Simulation summary

Dy2GeTaN5 in Cmc21, no. 36
functional: r2SCAN
volume of the conventional unit cell (36 atoms): 432.7 Å³

KZn4SbO3 in P-6m2, no. 187
functional: MACE-MPA-0 (machine-learned potential)
unit-cell volume: 166.8 Å³
number of formula units Z: 1

Y3PSe2 in P-3m1, no. 164
functional: PBEsol
unit cell volume (Z = 1): 136.3 Å³

GeB3O6 in P21/c, no. 14
functional: r2SCAN
conventional cell volume: 541.2 Å³
number of formula units Z: 4
volume per atom: 13.53 Å³

Be6MnFeCo2Zn6 in I-42m, no. 121
functional: LDA
unit cell volume: 326.8 Å³
number of atoms in the cell: 32

ZnAuSb in P63mc, no. 186
functional: OFR2
volume of the unit cell (6 atoms): 127.7 Å³

Sr2NI in R-3m, no. 166
functional: r2SCAN+rVV10
volume of the conventional unit cell (hexagonal axes): 319.0 Å³
number of atoms in the cell: 12

Cu2BeSiTe4 in I-42m, no. 121
functional: HSEsol
volume of the conventional unit cell (Z = 2): 391.5 Å³
volume per atom: 24.47 Å³

ZrP in Fm-3m
functional: r2SCAN
conventional cell volume (Z = 4): 148.2 Å³

As in Pm-3m
functional: PBE
unit cell volume: 20.40 Å³
number of atoms in the cell: 1

Sc2TiSi in P42/n, no. 86
functional: r2SCAN
unit-cell volume: 627.8 Å³
number of atoms in the cell: 32

B2 IrAl in Pm-3m, no. 221
functional: r2SCAN
volume of the unit cell (Z = 1): 26.80 Å³

PbAl2SnO6 in Amm2, no. 38
functional: r2SCAN
unit cell volume: 225.9 Å³
number of atoms in the cell: 20
volume per atom: 11.30 Å³

TaTiSiGe in Pmm2, no. 25
functional: PBEsol
cell volume V (4 atoms): 61.76 Å³

Sn2SeTe in Pmn21
functional: r2SCAN+rVV10
unit cell volume (8 atoms): 238.8 Å³

Ga2PSb in P3m1, no. 156
functional: PBEsol
cell volume V: 96.56 Å³
number of formula units Z: 1